formula, symmetry, theory, remark, result
Ba2SrIrO6, Fm-3m, HSE06, other calculations of this phase find no net moment, magnetic moment 3.0 μB/formula unit
VIrAl2, P4/mmm, r²SCAN, -, net moment 0.00 μB/formula unit